DFT results

Ag3Al2GaSe6 (P31m) by HSE => cell volume 259.6 Å³, number of atoms in the cell 12, volume per atom 21.64 Å³